Simulation summary

compound, symmetry, functional, remark, total magnetic moment [μB/formula unit]
MnP-type nickel germanide, -, DFT-PBEsol, -, 0.00
Y2ICl2, "C2/m, no. 12", r2SCAN+rVV10, -, 0.00
A15 vanadium-gallium, "Pm-3n, no. 223", WC, doubtful, 0.02
U2O4Br3Cl, "C2/m, no. 12", r2SCAN+U, -, 0.00
Fr2AmO3, "Cmc21, no. 36", DFT-r2SCAN, -, 5.00
ReRuSiP, "P21, no. 4", DFT-r2SCAN, -, 0.00
ZrPd7, P4/mmm, DFT-r2SCAN, -, 0.00
marcasite rhodium pernitride, -, DFT-r2SCAN, the magnetic order is undecided, 0.27
L10 FePt, P4/mmm, PW91, -, 3.21
Li2CoO3, "Immm, no. 71", r2SCAN+U, -, 0.00
Rh5Ga4Ge, "R-3m, no. 166", DFT-r2SCAN, -, 0.00
IrPd2B, "Pnma, no. 62", DFT-r2SCAN, -, 0.00
Ga6Ge2SiS3, I-42d, DFT-r2SCAN, -, 0.00
Ti2FeIr2PdAl2, P-4m2, DFT-HSE06, another spin order may be lower, 0.66
CsAg, "Pm-3m, no. 221", DFT-r2SCAN, -, 0.00
EuNi4B, "P6/mmm, no. 191", PBE+U, -, 6.85
Fe2Ni5, Immm, DFT-PBE, another spin order may be lower, 8.53
CoRh5Zn4, "P4/mmm, no. 123", DFT-r2SCAN, -, 0.00
BaSrIn, "I4mm, no. 107", DFT-r2SCAN, -, 0.40
monoclinic lanthanum tantalate, "P21/c, no. 14", DFT-HSE06, -, 0.00
MgRhGa, "P4/nmm, no. 129", DFT-PBEsol, -, 0.00
MnCoPdGa, "F-43m, no. 216", DFT-r2SCAN, -, 5.17
Y2Rh3Ge, "R-3m, no. 166", r2SCAN+rVV10, -, 0.00
HfPt4, "I4/m, no. 87", DFT-r2SCAN, -, 0.00